formula & symmetry & theory & bulk modulus [GPa] \\
\hline
LaRuRhSi$_{2}$ & I$\bar{4}$m2 & r²SCAN & 131 \\